With revTPSS, we obtain for LiVPO5 (#39) a net magnetic moment of 0.12 μB per atom.
With r2SCAN shifted to the HSE06 gap with spin–orbit coupling, we obtain for YbBr2 (ytterbium(II) bromide) (#58) a refractive index at 589 nm (along a) of 1.93, a refractive index at 589 nm (along b) of 1.96 and a refractive index at 589 nm (along c) of 2.04.
With r2SCAN+rVV10, we obtain for P21/c La2SiO5(010) on Fm-3m KBr(100) a work of separation of 0.67 J/m², a shortest distance across of 2.58 Å and an interface dipole of 0.36 eV.
With r2SCAN, we obtain for Ni9RuAl2 (P4/mmm) a magnetisation of 0.51 T and a spin polarisation at Fermi level of -40 %.
Calculations on K2TcBr2Cl4 (C2/m) with r2SCAN+rVV10 yield a mean Bader basin volume (K) of 21.6 Å³, a mean Bader basin volume (Tc) of 12.7 Å³, a mean Bader basin volume (Br) of 34.5 Å³ and a mean Bader basin volume (Cl) of 29.9 Å³.
Calculations on CsCaZrF7 (#63) with r2SCAN yield an electron density of states mass of 7.1 m_e, an effective density of conduction states at 300 K of 4.8e+20 per cm³, a distance to the next conduction band of 0.01 eV, a hole mass of 15 m_e, a hole density of states mass of 18 m_e and an effective density of valence states at 300 K of 1.9e+21 per cm³.
With PET-OMat-S (machine-learned potential), we obtain for the (100) face of W2Co3Pt4 (#12) (d_slab = 12.1 Å) a surface energy of 2.56 J/m².
With r2SCAN, we obtain for Ti4Ta4Mo3 (C2/m) an interband ε2 (0.5 eV) of 120, an interband ε2 (0.75 eV) of 69, an interband ε2 (1 eV) of 50, an interband ε2 (1.25 eV) of 40, an interband ε2 (1.5 eV) of 32 and an interband ε2 (2 eV) of 23.
Calculations on La2Th2S7 (#44) with r2SCAN yield a nearest neighbours (Th–S) of 2.77 Å and a nearest neighbours (La–S) of 2.80 Å.
With r2SCAN, we obtain for PdCuGa4 (#140) a plasma frequency of 6.77 eV, a rms Fermi velocity of 8.57 ×10⁵ m/s, a resistivity times mean free path of 9.67 ×10⁻¹⁶ Ω m², a lowest plasma frequency of 6.76 eV, a highest plasma frequency of 6.80 eV and a resistivity times mean free path along best axis of 9.50 ×10⁻¹⁶ Ω m².
Calculations on a Rb-site vacancy in RbBaScSi3O9 (#14) (optimal growth conditions for forming the defect) with r2SCAN with HSE06 band edges (remark: further charges may be stable) yield a formation energy with Fermi level in mid gap of 0.03 eV.
With r2SCAN shifted to the HSE06 gap, we obtain for orthorhombic scandium molybdate a refractive index at long wavelengths of 1.86, an electronic permittivity of 3.45, a refractive index at 589 nm of 1.90, a birefringence at long wavelengths of 0.010, a birefringence at 589 nm of 0.011 and a Abbe number of 26.